intermetallic TaWCo6 [P-6m2] / PET-OMat-S (machine-learned potential) / arithmetic mean of the Voigt and Reuss shear moduli: 124.1 GPa / Hill Young's modulus EH: 318.1 GPa / single-crystal elastic constant C11: 423.4 GPa / single-crystal elastic constant C12: 173.5 GPa / single-crystal elastic constant C13: 135.8 GPa / single-crystal elastic constant C33: 446.3 GPa